Computed values

Formula & Space group & Method & Result \\
\hline
tetragonal InGa₂AlP₄ & I4̄ & PBEsol & unit cell volume 342.1 Å³; number of formula units Z 2 \\
La3Ni2Cu2Ge2Si2 & Immm & r2SCAN & unit cell volume 425.9 Å³; number of formula units Z 2 \\
orthorhombic MgAu₈Sn₂ & Immm & r2SCAN & unit cell volume (Z = 2) 423.9 Å³; volume per atom 19.27 Å³ \\
tetragonal HfTa₂Mo₃C₆ & P4/mmm & r²SCAN+D3(BJ)-ATM & unit cell volume (12 atoms) 130.4 Å³ \\
monoclinic Sm₃Ru₂Ge₄ & C2/m & r2SCAN & unit-cell volume 370.8 Å³; number of formula units Z 2 \\
Mg3SnSeTe3 & R3m & LDA & conventional cell volume (hexagonal axes, 24 atoms) 615.2 Å³ \\
BeZn2S2Se & P3m1 & PBEsol & cell volume 111.4 Å³; number of atoms in the cell 6; volume per atom 18.56 Å³ \\
CaNd2Te4 & R-3m & PBE & volume of the conventional unit cell (hexagonal axes, 21 atoms) 794.2 Å³ \\